First-principles data

In2Al5P6As (R3m) by PBE0-1/3 => computed VBM–CBM gap 3.1 eV